r²SCAN+rVV10 gives monoclinic AgCaI3 (No. 12) a net moment per formula unit of 0.00 μB.

DFT (r2SCAN) predicts that monoclinic Sn2SeS (No. 11) has a net moment per formula unit of 0.00 μB.

DFT (r2SCAN) predicts that cubic Al6Na8Si6O25 (No. 195) has a net moment per formula unit of 0.00 μB.

hybrid DFT (HSE06) gives monoclinic Ni3PtFe2Mn2 (No. 12) (remark: another spin order may be lower) a net moment per formula unit of 0.88 μB.

SOGGA predicts that orthorhombic Co2Ge (No. 62) has a net moment per formula unit of 1.08 μB.

DFT (LDA) predicts that hexagonal Co3Mo (No. 187) (remark: other calculations of this phase find no net moment) has a net moment per formula unit of 3.26 μB.

r²SCAN+U predicts that tetragonal VMgO2 (No. 141) has a net moment per formula unit of 0.00 μB.

r²SCAN+D4 gives P2S2BrCl (Pm) a net moment per formula unit of 0.00 μB.

r²SCAN+rVV10 predicts that monoclinic Fr5Sb2Br12 (No. 12) has a net moment per formula unit of 0.96 μB.

r²SCAN+U predicts that tetragonal Sc2Cu2CaO6 (No. 139) has a net moment per formula unit of 0.00 μB.

DFT (r2SCAN) gives orthorhombic ULi3O4 (No. 65) (remark: another spin order may be lower) a net moment per formula unit of 1.00 μB.

r²SCAN+rVV10 gives rhombohedral Ag3K2RbP2 (No. 166) a net moment per formula unit of 0.00 μB.

r²SCAN+rVV10 gives orthorhombic Dy2PbTe4 (No. 62) (remark: 4f moments left out) a net moment per formula unit of 0.00 μB.

OFR2 predicts that rhombohedral MnS2 (No. 166) (remark: other calculations of this phase find no net moment) has a net moment per formula unit of 3.00 μB.

r²SCAN+U+rVV10 predicts that Ca4CoO5 (R3m) (remark: the magnetic order is undecided) has a net moment per formula unit of 0.00 μB.

DFT (PBEsol) predicts that monoclinic TiCr2Te4 (No. 12) has a net moment per formula unit of 6.57 μB.